Computed values

r²SCAN predicts that URh5Zn2 (space group No. 139) has a U 6d projected DOS at the Fermi level (states/eV per U atom) of 0.13, a U 5f projected DOS at the Fermi level (states/eV per U atom) of 0.45, a Rh 4d projected DOS at the Fermi level (states/eV per Rh atom) of 0.60 and a Zn 3d projected DOS at the Fermi level (states/eV per Zn atom) of 0.009.